Simulation summary

| Crystal | Symmetry | Functional | Result |
|---|---|---|---|
| rhombohedral ordered LiHf0.5Ti0.5IrGe0.5Si0.5 | #160 | DFT (r2SCAN) | unit cell volume (hexagonal axes, 24 atoms) 339.8 Å³ |
| trigonal PtK2C2 | #164 | DFT (r2SCAN) | unit cell volume 118.6 Å³; number of atoms in the cell 5; volume per atom 23.72 Å³ |
| MgIr5PtZnGa4 | Imm2 | DFT (r2SCAN) | unit cell volume 334.3 Å³; number of formula units Z 2 |
| cubic ZnPd2Cd | #225 | DFT (PBEsol) | unit cell volume 243.2 Å³; number of formula units Z 4 |
| monoclinic VBa2O3F3 | #8 | DFT (r2SCAN) | unit cell volume 269.5 Å³; number of atoms in the cell 18 |
| cubic AuEr | #221 | r2SCAN+D4 | unit cell volume (Z = 1) 43.80 Å³; volume per atom 21.90 Å³ |
| MgSnZnO3 | P4mm | rev-vdW-DF2 | unit cell volume 196.1 Å³; number of atoms in the cell 12 |
| tetragonal Cu3YBa2O8 | #123 | DFT (PBEsol) | unit cell volume (Z = 1) 169.5 Å³ |
| cubic Fe2Ca3Si3O12 | #230 | BLYP | unit cell volume 1858 Å³; number of formula units Z 8 |
| C2H10AlN | P21/c | r2SCAN+rVV10 | unit cell volume 502.3 Å³; number of formula units Z 4; volume per atom 8.970 Å³ |
| trigonal TlGeAsO6 | #149 | DFT (r2SCAN) | unit cell volume 99.45 Å³; number of atoms in the cell 9 |
| trigonal ZnMg2O3 | #164 | DFT (PBEsol) | unit cell volume 56.93 Å³; number of formula units Z 1; volume per atom 9.488 Å³ |